r²SCAN+rVV10 with HSE06 band edges predicts that iron at the gallium position in Ga2Ag2Te3Se (space group C2, monoclinic) (Δμ at the growth limit of lowest defect ΔH_f) has a formation energy E_f of the defect with charge 0 for a Fermi level at the top of the valence band of 0.34 eV, a formation energy E_f of the defect with charge -1 for a Fermi level at the top of the valence band of 1.05 eV and a formation energy E_f of the defect with charge -2 for a Fermi level at the top of the valence band of 2.89 eV.
PBEsol+DMFT at 600 K with a fixed double counting, paramagnetic predicts that CoLiAs (space group P4/nmm, tetragonal) (double counting: fixed, kelvin: 600) has an E_g (DMFT, paramagnetic) of 0.0 eV, a DMFT quasiparticle mass enhancement m*/m_b of 1.40, a DMFT Sommerfeld coefficient C_el/T per formula unit of 10.3 mJ/(mol K²), a maximum persistent local magnetic moment along one axis in the paramagnetic state (DMFT) of 0.30 Bohr magnetons and a largest single-axis instantaneous local moment from dynamical mean-field theory of 1.43 Bohr magnetons.
DFT-HSE06 gives nickel orthotitanate (space group Fd-3m, cubic) (remark: the magnetic order is undecided) a net magnetic moment μ of 0.57 μB/atom.
r²SCAN + spin-orbit coupling predicts that NiCoSrAs2 (space group I-4m2, tetragonal) has a Co orbital moment for magnetization along the c axis of 0.057 Bohr magnetons, a Ni orbital moment for magnetization along the c axis of 0.018 Bohr magnetons, a m_orb(Co) for M ∥ a of 0.062 Bohr magnetons and a m_orb(Ni) for M ∥ a of 0.007 Bohr magnetons.
DFT-r2SCAN gives Rh5Sb (space group Cmmm, orthorhombic) an EFG tensor eigenvalue V_zz for Sb of 2.53 ×10²¹ V/m², a quadrupole asymmetry parameter for antimony of 0.49, a Sb quadrupolar coupling magnitude of 33.2 MHz and a maximum antimony nuclear quadrupole resonance (NQR) frequency of 9.55 MHz.
r²SCAN with HSE06 band edges predicts that Dy on Ba's site in Ba2GaNbO6 (space group Fm-3m) (remark: further charges may be stable) has a N_unpaired (excluding 4f, q = +1) of 0.00 and a N_unpaired (excluding 4f, q = 0) of 1.
DFT-r2SCAN gives ZrCo3Ga2 (space group P-3m1) a ħω_p of 2.89 eV, a square root of the mean-square Fermi velocity of 3.92 ×10⁵ m/s, a ρ_0 × λ of 24.2 ×10⁻¹⁶ Ω m², a minimum plasma frequency of 2.33 eV, a largest principal plasma frequency of 3.13 eV and a figure of merit ρλ along the optimal transport axis of 20.7 ×10⁻¹⁶ Ω m².
r²SCAN+rVV10 predicts that TiBa3Sb3 (space group Cmce, orthorhombic) has an atomic volume of 38.9 A^3/atom.